cubic Co₇Ni in Fm3̄m, #225 by WC -> magnetic moment 12.01 μB/formula unit